Simulation summary

Q: What does Stillinger-Weber (force field) give for Zn3TeS2 in Cmc2_1?
A: The conventional cell volume is 545.7 Å³ and the number of atoms in the cell is 24.

Task: estimate the PBEsol result for SnNi8As2 in P-1.
Answer: volume of the unit cell (Z = 1) 132.5 Å³

Q: What does r²SCAN+rVV10 give for GaScBi2O6 in Pm?
A: The unit-cell volume (10 atoms) is 137.2 Å³.

Q: What does HSE06 give for PdCs2H6 in Fm-3m?
A: The unit cell volume is 739.2 Å³ and the number of formula units Z is 4.

Q: What does N12 give for GaCuI4 in I-4 (remark: doubtful: it relaxed to a cell whose proportions differ from the given one's by over 8%)?
A: The unit-cell volume is 492.6 Å³ and the number of atoms in the cell is 12.

Task: estimate the MACE-MPA-0 (machine-learned potential) result for Sc2IrCo in Fm-3m.
Answer: conventional cell volume (Z = 4) 259.6 Å³ and volume per atom 16.22 Å³

Task: estimate the r2SCAN result for NbThN3 in R3m.
Answer: unit cell volume (hexagonal axes) 207.0 Å³ and number of formula units Z 3

Q: What does PBE give for SnGePb6 in P-42m?
A: The conventional cell volume is 322.7 Å³, the number of formula units Z is 1 and the volume per atom is 40.33 Å³.